Task: estimate the r²SCAN-L result for germanium ditelluride [No. 140].
Answer: cell volume V 344.3 Å³ and number of atoms in the cell 12

Q: What does r²SCAN+U give for the lead bismuth plutonium oxide PbBiPuO6 [No. 163]?
A: The cell volume (18 atoms) is 295.9 Å³.

Task: estimate the DFT (r2SCAN) result for the lead magnesium telluride PbMg15Te16 [No. 217].
Answer: unit cell volume 2211 Å³ and number of formula units Z 2

Task: estimate the DFT (PBEsol) result for LaAu2 [Imma].
Answer: unit cell volume (Z = 4) 275.5 Å³ and volume per atom 22.96 Å³